DFT results

Crystal; Symmetry; Functional; Remark; Result
Si5C3; P-43m; DFT (PBE); -; "volume of the conventional unit cell 102.2 Å³; number of atoms in the cell 8"
Fe2CoPd9; P4/mmm; EAM (force field); -; "cell volume V 168.1 Å³; number of atoms in the cell 12"
Co2GaSn; P4/mmm; SevenNet-l3i5 (machine-learned potential); doubtful: it relaxed to a cell whose proportions differ from the given one's by over 8%; "unit cell volume (Z = 1) 55.04 Å³; volume per atom 13.76 Å³"
PbZn4Se5; I4/mmm; PET-OMat-S (machine-learned potential); -; "volume of the conventional unit cell (20 atoms) 439.4 Å³; volume per atom 21.97 Å³"
CoNi3Cu3; Imm2; DFT (PBEsol); -; "cell volume V 150.7 Å³; number of atoms in the cell 14"
Ti4Rh4InSb3; P-43m; DFT (r2SCAN); -; "unit cell volume (12 atoms) 229.7 Å³; volume per atom 19.14 Å³"
GaAlBP3; Imm2; DFT (r2SCAN); -; cell volume (12 atoms) 207.2 Å³
BaSrMg5Ag5; Pmmm; BEEF-vdW; -; unit cell volume (12 atoms) 302.9 Å³